Task: estimate the GGA-PBEsol result for SnHfSi2O7 (space group C2).
Answer: frequency of the lowest Γ-point optical mode (negative values denote imaginary frequencies) 48.86 cm⁻¹, orientationally averaged electronic relative permittivity εr,∞ 4.129 and zero-frequency electronic refractive index (directional average) 2.032

Q: What does GGA-PBEsol give for NiSnF6 (space group R-3)?
A: The frequency of the lowest Γ-point optical mode (negative values denote imaginary frequencies) is 123.2 cm⁻¹.

Q: What does rVV10 give for bromoform (CHBr3) (space group P6_3, hexagonal) (at 3 GPa)?
A: The frequency of the lowest Γ-point optical mode (negative values denote imaginary frequencies) is 54.28 cm⁻¹.

Task: estimate the HSE result for PdAl2 (space group Fm-3m) (+4.5% shear strain between [110] and [001]).
Answer: frequency of the lowest Γ-point optical mode (negative values denote imaginary frequencies) 227.7 cm⁻¹

Q: What does DFT-LDA give for tetragonal Ba2SeF2 (space group I4/mmm, tetragonal)?
A: The frequency of the lowest Γ-point optical mode (negative values denote imaginary frequencies) is 79.97 cm⁻¹.

Task: estimate the GGA-PBEsol result for trigonal Zr2Ni4ZnAl (space group P-3m1, trigonal).
Answer: frequency of the lowest Γ-point optical mode (negative values denote imaginary frequencies) 109.8 cm⁻¹

Q: What does GFN1-xTB (tight binding) give for rhombohedral Sn2SiGe2 (space group R3m, rhombohedral)?
A: The frequency of the lowest Γ-point optical mode (negative values denote imaginary frequencies) is 11.41 cm⁻¹.

Q: What does SOGGA give for hexagonal LiAuGe2 (space group P-6m2, hexagonal)?
A: The frequency of the lowest Γ-point optical mode (negative values denote imaginary frequencies) is -60.29 cm⁻¹.